Simulation summary

With r2SCAN+U shifted to the HSE06 gap, we obtain for monoclinic CaCrO2Br (C2/m) a refractive index at 589 nm at 4° to the c axis of 1.94, a real part of the refractive index for E ∥ b at 589 nm of 1.99 and an index of refraction at 589 nm approximately perpendicular to the bc-plane of 1.99.